1. CrRb2As2 [Ibam]: r²SCAN+rVV10 saturation magnetisation μ_0M_s 0.15 T, spin polarization at the Fermi level 100 %
2. ScFeCsTe3 [P21/m]: r²SCAN+rVV10 hole mass along the b-axis 0.22 m_0, hole mass 8° off [101] 2.6 m_0, hole mass 6° off [10−1] 13 m_0
3. CaV2O6 [C2/m], (20-1) surface: DFT-r2SCAN surface formation energy 0.44 J/m^2
4. Ti6VO12 [P1]: r²SCAN+U magnetic moment 0.26 μB per atom
5. C4H3Cl4O4Rb [P-1]: r²SCAN+rVV10 45 component of the elastic stiffness tensor in Voigt notation 0.5 GPa, 46 component of the elastic stiffness tensor in Voigt notation 0.5 GPa, 56 component of the elastic stiffness tensor in Voigt notation 0.0 GPa
6. V2Ni2SrO8 [I41cd]: r²SCAN+U and HSE06 maximum squared thickness-shear coupling factor 1.0 %, maximum e_31,f of a clamped film 0.07 C/m2, maximum energy harvesting figure of merit 0.04 GPa
7. Ga3Rh [P42/mnm], free carriers (electrons): r²SCAN + SOC (remark: The undoped crystal's own electrons and holes change the coefficient by 10 μV/K or more up to 10²¹ per cm³ at 300 K, up to 10²¹ at 600 K and up to 10²¹ at 900 K, and the second set's often at heavier doping and lower temperature too. Those values, of which some even have their sign reversed, hang on the overlap, and on giving electrons and holes the same relaxation time. HSE06 gives these bands no gap) thermopower S with 1e+18 carriers/cm³ at 300 K 2 μV K⁻¹, thermopower S with 1e+19 carriers/cm³ at 300 K 1 μV K⁻¹, thermopower S with 1e+20 carriers/cm³ at 300 K -2 μV K⁻¹, thermopower S with 1e+21 carriers/cm³ at 300 K -16 μV K⁻¹
8. AgTiVO5 [C2/c]: DFT-HSE06 calculated lowest direct bandgap 2.85 eV, calculated E_g (with SOC) 2.74 eV